MACE-MPA-0 (machine-learned potential) run on Ba2PdAuP2 (P-6m2, No. 187), external pressure of 2 GPa finished: mean atomic volume = 24.5 Å^3/atom
r2SCAN+rVV10 run on FeIrBr6 (P-31c, No. 163) finished: energy barrier for interlayer sliding = 1.65 meV/Å², interlayer sliding barrier (at the harder gap if there are two) = 1.65 meV/Å²